{"formula": "monoclinic Be₂CsCl₅", "sg": "C2", "xc": "r2SCAN+rVV10", "theoretical VBM–CBM gap [eV]": 6.5}
{"formula": "rhombohedral VLi₂KCl₆", "sg": "R3̄", "xc": "r2SCAN+U+rVV10", "electron occupation of the 3p subshell per potassium atom": 6.0, "occupied K 3p band centre relative to the VBM [eV]": -12.23, "electron occupation of the 3d subshell per vanadium atom": 3.4, "occupied V 3d band centre relative to the VBM [eV]": -1.87, "electron occupation of the 3p subshell per chlorine atom": 5.6, "occupied Cl 3p band centre relative to the VBM [eV]": -2.32}
{"formula": "β-Al0.75Ga1.25O3/β-Al1.25In0.25Ga0.5O3 on β-Ga2O3(001)", "xc": "a dielectric-dependent hybrid + SOC", "remark": "this method failed a lab check: barrier for holes", "valence band offset Ev(β-Al₀.₇₅Ga₁.₂₅O₃) − Ev(β-Al₁.₂₅In₀.₂₅Ga₀.₅O₃) [eV]": 0.194}
{"formula": "trigonal Bi₂BaO₆", "sg": "P3̄1m", "xc": "DFT (PBEsol)", "remark": "doubtful", "hole effective mass (harmonic mean over directions) [mₑ]": 4.024}